First-principles data

According to r2SCAN+rVV10, CrP2RbS3Se4 [C2, monoclinic] has a magnitude of the Cr quadrupole coupling constant of 1.52 MHz, a position of the highest-frequency peak in the chromium NQR spectrum of 0.760 MHz, an electric field gradient Vzz at P of 3.24 ×10²¹ V/m² and a P quadrupolar asymmetry parameter ηQ of 0.19.
At the r2SCAN+rVV10 level, Na4Sb2Sr [R-3m, rhombohedral] shows a magnitude of the Sb quadrupole coupling constant of 27.0 MHz and a position of the highest-frequency peak in the antimony NQR spectrum of 8.09 MHz.